First-principles data

| formula | symmetry | method | remark | result |
|---|---|---|---|---|
| Sr2PdZn6 | P-3m1 | DFT (r2SCAN) | - | shear modulus 20.0 GPa; Young's modulus 53.4 GPa; Poisson ratio 0.33; density 6.27 g/cm³; hydrostatic bulk modulus 52.3 GPa; universal anisotropy index 2.6 |
| monoclinic Ca3N6Nd2Pu | C2/m | DFT (r2SCAN) | 4f levels left out | energy above hull 27 meV/atom; density 6.54 g/cm³; net moment without 4f moments 2 μB per formula unit |
| Ba2Zn4In3Al | P-4m2 | DFT (r2SCAN) | - | width of hyperbolic range 0.00 eV; mean interband ε2 from 800 to 2500 nm 22 |
| Co4Ir | I4/m | DFT (r2SCAN) | - | colour CIELAB (L*) 83; colour CIELAB (a*) -1 |